DFT results

r2SCAN+rVV10 predicts that PdLa2Te (No. 166) has a cell volume (hexagonal axes, 12 atoms) of 371.7 Å³.